Computed values

According to DFT-PBEsol, an yttrium substitutional on molybdenum (12-fold site) in Mo3B2 in P4/mbm (x_Y = 4.17%) has a density of electronic states g(E) within roughly 0.4 eV on either side of the Fermi level of 0.519 states/eV per atom.